Simulation summary

[r2SCAN] tetragonal BaCu2Ga2 [No. 129]: lowest optical-branch frequency at the BZ center (negative for an imaginary mode) = -43.20 cm^-1
[HSE06] KLu2NbO6 [C2/m]: formation energy per atom = -3.1 eV/atom
[r2SCAN] LiSmO2 [P21/c]: Li-projected mean phonon frequency = 430 cm^-1, Sm-projected mean phonon frequency = 146 cm^-1, O-projected mean phonon frequency = 380 cm^-1
[r2SCAN+U] Cs4CoTiO6 [Amm2]: bulk modulus K = 36 GPa
[HSE06] Ga2Zn [C2/m]: formation energy per atom = 0.0 eV/atom
[r2SCAN] monoclinic BaAgF6 [No. 12]: calculated band gap Eg = 0.0 eV
[r2SCAN and r2SCAN+rVV10] monoclinic Sn5O6 [No. 14]: ωLO,max = 678 cm^-1
[r2SCAN] monoclinic Ni3Zn [No. 12]: N_3d(EF) of Ni in states/(eV·Ni atom) = 1.04, N_3d(EF) of Zn in states/(eV·Zn atom) = 0.012
[r2SCAN+rVV10] rhombohedral PtBi2Se [No. 166]: C11 = 108 GPa, C12 = 58.4 GPa, C13 = 79.8 GPa, C33 = 128 GPa, C44 = 36.7 GPa, C14 = 19.6 GPa
[r2SCAN+D4] rhombohedral SnAsTe3 [No. 160]: energy barrier for interlayer sliding = 1.48 meV/Å^2, barrier height for layer gliding (at the higher-barrier gap where there are two) = 1.48 meV/Å^2
[r2SCAN] tetragonal SrTiO3: EFG Vzz (Sr) = -0.84 ×10²¹ V/m², strontium electric field gradient (EFG) asymmetry parameter = 0.00, magnitude of e²qQ/h at the Sr site = 6.17 MHz, highest Sr NQR frequency = 1.03 MHz, EFG Vzz (Ti) = 0.103 ×10²¹ V/m², titanium electric field gradient (EFG) asymmetry parameter = 0.00
[PET-OMat-S (machine-learned potential)] tetragonal Co3Pt5 [No. 123]: bulk modulus K = 187 GPa
[r2SCAN+U] monoclinic LiNpMo2O8 [No. 5]: first-neighbor distance r(Mo–O) = 1.77 Å, first-neighbor distance r(Li–O) = 2.04 Å, first-neighbor distance r(Np–O) = 2.42 Å
[r2SCAN] triclinic C16H22N2 [No. 2]: Eg (r2SCAN, no SOC) = 3.45 eV
[SCAN] triclinic ScBi2SbS6 [No. 1], uniaxial [001] strain of -2.4%: calculated band gap Eg = 1.8 eV
[r2SCAN] tetragonal MgHf4Ru5 [No. 123]: average volume per atom = 17 Å³ per atom
[r2SCAN+rVV10] monoclinic GeTeS [No. 9]: average volume per atom = 29 Å³ per atom
[r2SCAN] tetragonal V2Pd9Pt [No. 123]: modulus of rigidity (G) = 72.4 GPa, elastic modulus = 193 GPa, Poisson ratio = 0.33, density ρ = 11.8 g cm⁻³, bulk modulus = 191 GPa, universal anisotropic index = 1.3
[r2SCAN] TiCuIn [P63/mmc]: density ρ = 7.51 g cm⁻³, E_hull (compound itself excluded from the hull) = 58 meV/atom, E_coh = 3.81 eV/atom, electronic density of states at the Fermi level N(EF) = 0.71 per eV per atom
[r2SCANh] trigonal ScInPbBr6 [No. 149]: calculated band gap Eg = 3.4 eV
[r2SCAN+rVV10] Y2GeI2 [R-3m]: electron affinity EEA of the free-standing monolayer = 4.31 eV, layer thickness between outermost atomic planes = 7.11 Å, strain ε of the layer when freed from the bulk = 0.0 %, basal spacing of the crystal = 10.54 Å, closest interlayer contact distance = 4.21 Å
[HSE06] Si40N40O20 glass, interstitial O, site-to-site average (remark: this method failed its lab check in oxides; a learned potential made the glass): effective U for charge state -1 = -0.66 eV
[r2SCAN] L10-ordered MnIr(001) slab, terminated by a half-occupied layer of Mn, with Ir beneath: surface energy γ = 3.0 J/m²
[PET-MAD-S 1.6+D3(BJ) (machine-learned potential)] C4H5BrAtN3 [P-1]: lowest optical-branch frequency at the BZ center (negative for an imaginary mode) = 29.42 cm^-1